We ran r2SCAN+rVV10 on P63/mmc Ti(0001) on P-6m2 WC(11-20) and found that its ideal work of separation is 6.35 J/m2, its smallest cross-interface atomic separation is 2.22 Å and its contact potential difference Φ(Ti) − Φ(WC) is -0.00748 eV.

We ran r2SCAN on Zr2Ni2GaBi in No. 122 (remark: signs depend on the cell's orientation) and found that its piezoelectric coefficient d14 is -1.3 pC/N and its piezoelectric coefficient d36 is -0.4 pC/N.